Calculated properties

Ca₁₁Al₁₄O₃₂ (calcium aluminum oxide) (space group C2) / r2SCAN / volume of the conventional unit cell (114 atoms): 1726 Å³
Bi2Sb2Se3Te3 (space group P2/m) / r²SCAN+D3(BJ) / volume of the conventional unit cell: 308.8 Å³ / number of formula units Z: 1 / volume per atom: 30.88 Å³
LiAg₃TiSe₄ (lithium silver titanium selenide) (space group P4̄3m) / PBEsol / volume of the conventional unit cell: 219.7 Å³ / number of formula units Z: 1
Y₆Ge₃Se₂S (space group C2/m) / r²SCAN+D3(BJ)-ATM / volume of the conventional unit cell: 583.7 Å³ / number of formula units Z: 2 / volume per atom: 24.32 Å³
La₃SeS₂ (space group P3̄m1) / PBEsol / volume of the conventional unit cell (6 atoms): 152.2 Å³
chalcopyrite MgSiAs₂ / r2SCAN / volume of the conventional unit cell: 373.4 Å³ / number of formula units Z: 4
BaSr₅Ni₂O₈ (barium strontium nickel oxide) (space group C2) / HSE06 / volume of the conventional unit cell: 512.1 Å³ / number of formula units Z: 2 / volume per atom: 16.00 Å³
Mg-Au-Ga compound Mg₃Au₄Ga (space group P4/mmm) / r2SCAN / volume of the conventional unit cell (8 atoms): 139.2 Å³
La-Pt-Al-Sn compound La₂PtAlSn₂ (space group Imm2) / SevenNet-l3i5 (machine-learned potential) / volume of the conventional unit cell (12 atoms): 321.2 Å³ / volume per atom: 26.76 Å³
Sr2LuFeO6 (space group Fm-3m) / MACE-MPA-0 (machine-learned potential) (remark: not the ground state) / volume of the conventional unit cell (40 atoms): 530.4 Å³
Li₂TiO₃ (lithium titanium oxide) (space group C2/c) / PBEsol / volume of the conventional unit cell (Z = 4): 204.8 Å³ / volume per atom: 8.532 Å³
TiSnO₄ (titanium tin oxide) (space group I4̄m2) / HSE06 / volume of the conventional unit cell (12 atoms): 150.0 Å³
BiAlPAs (space group Pmm2) / PBEsol / volume of the conventional unit cell (4 atoms): 108.4 Å³
In₅N₂As₂Sb (space group R3m) / PBEsol / volume of the conventional unit cell (hexagonal axes): 711.8 Å³ / number of atoms in the cell: 30 / volume per atom: 23.73 Å³
HfTiCoSi₂ (hafnium titanium cobalt silicide) (space group I4̄m2) / PBEsol / volume of the conventional unit cell: 155.0 Å³ / number of formula units Z: 2
CuCrSe₂ (copper chromium selenide) (space group R3m) / PET-OMat-S (machine-learned potential) / volume of the conventional unit cell (hexagonal axes): 231.7 Å³ / number of atoms in the cell: 12
KNaAu₂O₄ (potassium sodium gold oxide) (space group C2/m) / r²SCAN+rVV10 / volume of the conventional unit cell: 232.3 Å³ / number of formula units Z: 2
BaZrN₂ (barium zirconium nitride) (space group I4̄2d) / OFR2 / volume of the conventional unit cell: 303.9 Å³ / number of formula units Z: 4
In₄GaP₂As₃ (space group R3m) / PET-OMat-S (machine-learned potential) / volume of the conventional unit cell (hexagonal axes): 815.6 Å³ / number of formula units Z: 3 / volume per atom: 27.19 Å³
LiPbAs (lithium lead arsenide) (space group P4₂/mmc) / optB88-vdW / volume of the conventional unit cell (6 atoms): 177.0 Å³
HfN (hafnium nitride) (space group P6₃/mmc) / LAK / volume of the conventional unit cell (4 atoms): 47.11 Å³
L12 Al₃Y (space group Pm3̄m) / PET-OMAD-S (machine-learned potential) / volume of the conventional unit cell: 75.40 Å³ / number of atoms in the cell: 4
Ge2O3Cl2 (space group P321) / r2SCAN / volume of the conventional unit cell (Z = 1): 183.3 Å³ / volume per atom: 26.18 Å³
half-Heusler TiPtGe (space group F-43m) / PBEsol / volume of the conventional unit cell: 207.3 Å³ / number of atoms in the cell: 12